Calculated properties

Calculations on Al4ZnAu3La2 (No. 115) with DFT-r2SCAN yield a spectral reflectance R(λ) at 450 nm of 50 %, a spectral reflectance R(λ) at 550 nm of 50 %, a spectral reflectance R(λ) at 633 nm of 48 % and a spectral reflectance R(λ) at 650 nm of 48 %.